Zn4CoO5 (P3m1) by r2SCAN+U → electron density of states mass 0.24 m_e, effective density of conduction states at 300 K 3e+18 per cm³, distance to the next conduction band of its spin 0.30 eV, hole mass 6.7 m_e, hole density of states mass 5.7 m_e, effective density of valence states at 300 K 3.4e+20 per cm³
TlCuScF6 (C2) by DFT-r2SCAN → electron density of states mass 18 m_e, effective density of conduction states at 300 K 1.9e+21 per cm³, distance to the next conduction band of its spin 3.32 eV, distance to the conduction bottom of the other spin 3.34 eV, hole density of states mass 17 m_e, effective density of valence states at 300 K 1.8e+21 per cm³
ZnBe₂F₆ (C2/c, monoclinic) by DFT-r2SCAN → electron density of states mass 0.70 m_e, effective density of conduction states at 300 K 1.5e+19 per cm³, distance to the next conduction band 2.77 eV, hole mass 6.2 m_e, hole density of states mass 11 m_e, effective density of valence states at 300 K 9.2e+20 per cm³
GaPaMoO₆ (P4₂nm, tetragonal) by DFT-r2SCAN → electron density of states mass 18 m_e, effective density of conduction states at 300 K 1.9e+21 per cm³, distance to the next conduction band 0.00 eV, hole mass 2.7 m_e, hole density of states mass 2.6 m_e, effective density of valence states at 300 K 1e+20 per cm³
C₁₇H₁₅ClO (P1̄, triclinic) by r2SCAN+rVV10 → electron density of states mass 5.9 m_e, effective density of conduction states at 300 K 3.6e+20 per cm³, distance to the next conduction band 0.38 eV, hole mass 4.7 m_e, hole density of states mass 5.8 m_e, effective density of valence states at 300 K 3.5e+20 per cm³
C₂H₂Cl₂Cu₂N₃ (Pnna, orthorhombic) by r2SCAN+rVV10 → electron density of states mass 4.0 m_e, effective density of conduction states at 300 K 2e+20 per cm³, distance to the next conduction band of its spin 0.00 eV, distance to the conduction bottom of the other spin 3.08 eV, hole mass 3.5 m_e, hole density of states mass 3.5 m_e
r-BN (R3m) by r2SCAN+rVV10 → electron density of states mass 1.6 m_e, effective density of conduction states at 300 K 5e+19 per cm³, hole mass 0.94 m_e, hole density of states mass 6.0 m_e, effective density of valence states at 300 K 3.7e+20 per cm³
BaCuInF₇ (C2/c, monoclinic) by DFT-r2SCAN → electron density of states mass 29 m_e, effective density of conduction states at 300 K 4e+21 per cm³, distance to the next conduction band of its spin 0.00 eV, hole density of states mass 32 m_e, effective density of valence states at 300 K 4.5e+21 per cm³, distance to the next valence band of its spin 0.00 eV
monoclinic potassium trifluorochromate(II) by r2SCAN+U → electron density of states mass 7.8 m_e, effective density of conduction states at 300 K 5.5e+20 per cm³, distance to the next conduction band of its spin 0.02 eV, hole mass 6.9 m_e, hole density of states mass 13 m_e, effective density of valence states at 300 K 1.1e+21 per cm³
Ba₂Ti₃Nb₄O₁₈ (P2₁/c, monoclinic) by DFT-r2SCAN → electron density of states mass 1.6 m_e, effective density of conduction states at 300 K 4.9e+19 per cm³, distance to the next conduction band 0.16 eV, hole mass 12 m_e, hole density of states mass 13 m_e, effective density of valence states at 300 K 1.2e+21 per cm³
C₆H₁₄N₈O₂ (C2/c, monoclinic) by r2SCAN+rVV10 → electron density of states mass 10 m_e, effective density of conduction states at 300 K 8.4e+20 per cm³, distance to the next conduction band 0.00 eV, hole mass 9.8 m_e, hole density of states mass 11 m_e, effective density of valence states at 300 K 9.4e+20 per cm³
Cs3GaP2 (P21/c) by r2SCAN+rVV10 → electron density of states mass 0.38 m_e, effective density of conduction states at 300 K 6e+18 per cm³, distance to the next conduction band 0.17 eV, hole mass 5.3 m_e, hole density of states mass 4.2 m_e, effective density of valence states at 300 K 2.2e+20 per cm³
Li₂Ga₇ (Cm, monoclinic) by DFT-r2SCAN → electron density of states mass 0.68 m_e, effective density of conduction states at 300 K 1.4e+19 per cm³, distance to the next conduction band 0.51 eV, hole mass 0.20 m_e, hole density of states mass 0.31 m_e, effective density of valence states at 300 K 4.4e+18 per cm³
C₄H₁₄Li₂O₁₂P₄ (C2/c, monoclinic) by r2SCAN+rVV10 → electron density of states mass 0.73 m_e, effective density of conduction states at 300 K 1.6e+19 per cm³, distance to the next conduction band 1.27 eV, hole mass 3.9 m_e, hole density of states mass 3.8 m_e, effective density of valence states at 300 K 1.8e+20 per cm³
Li₃CeY₂S₆ (C2/m, monoclinic) by DFT-r2SCAN → electron density of states mass 0.88 m_e, effective density of conduction states at 300 K 2.1e+19 per cm³, distance to the next conduction band of its spin 0.28 eV, distance to the conduction bottom of the other spin 0.07 eV, hole density of states mass 23 m_e, effective density of valence states at 300 K 2.7e+21 per cm³
BaTiSi₂O₇ (C2, monoclinic) by DFT-r2SCAN → electron density of states mass 12 m_e, effective density of conduction states at 300 K 1.1e+21 per cm³, distance to the next conduction band 0.32 eV, hole mass 2.3 m_e, hole density of states mass 4.2 m_e, effective density of valence states at 300 K 2.1e+20 per cm³
Zr₂ON₂ (Pnma, orthorhombic) by DFT-r2SCAN → electron density of states mass 0.86 m_e, effective density of conduction states at 300 K 2e+19 per cm³, distance to the next conduction band 1.08 eV, hole mass 0.65 m_e, hole density of states mass 0.99 m_e, effective density of valence states at 300 K 2.5e+19 per cm³
Sc₇Cl₁₂ (R3, rhombohedral) by DFT-r2SCAN → electron density of states mass 7.5 m_e, effective density of conduction states at 300 K 5.1e+20 per cm³, distance to the next conduction band of its spin 0.01 eV, hole mass 34 m_e, hole density of states mass 9.8 m_e, effective density of valence states at 300 K 7.7e+20 per cm³
Ba₃SiS₅ (Pnma, orthorhombic) by r2SCAN+rVV10 → electron density of states mass 0.88 m_e, effective density of conduction states at 300 K 2.1e+19 per cm³, distance to the next conduction band 0.00 eV, hole mass 3.7 m_e, hole density of states mass 5.0 m_e, effective density of valence states at 300 K 2.8e+20 per cm³
ZnGe₂Cl₆ (C2/c, monoclinic) by r2SCAN+rVV10 → electron density of states mass 2.1 m_e, effective density of conduction states at 300 K 7.6e+19 per cm³, distance to the next conduction band 0.00 eV, hole mass 1.2 m_e, hole density of states mass 2.0 m_e, effective density of valence states at 300 K 7.1e+19 per cm³
C₆H₁₀S (C2/c, monoclinic) by r2SCAN+rVV10 → electron density of states mass 1.3 m_e, effective density of conduction states at 300 K 3.7e+19 per cm³, distance to the next conduction band 0.34 eV, hole mass 9.0 m_e, hole density of states mass 11 m_e, effective density of valence states at 300 K 9.6e+20 per cm³
Na₂SrNpF₈ (I4̄m2, tetragonal) by DFT-r2SCAN → electron density of states mass 31 m_e, effective density of conduction states at 300 K 4.4e+21 per cm³, distance to the next conduction band of its spin 0.00 eV, distance to the conduction bottom of the other spin 0.98 eV, hole density of states mass 38 m_e, effective density of valence states at 300 K 5.9e+21 per cm³
NaGaS3 (P21) by DFT-r2SCAN → electron density of states mass 0.89 m_e, effective density of conduction states at 300 K 2.1e+19 per cm³, distance to the next conduction band 0.82 eV, hole mass 1.1 m_e, hole density of states mass 1.5 m_e, effective density of valence states at 300 K 4.8e+19 per cm³
C₃H₆O₂ (Pnma, orthorhombic) by r2SCAN+rVV10 → electron density of states mass 6.4 m_e, effective density of conduction states at 300 K 4e+20 per cm³, distance to the next conduction band 0.00 eV, hole mass 5.2 m_e, hole density of states mass 12 m_e, effective density of valence states at 300 K 1.1e+21 per cm³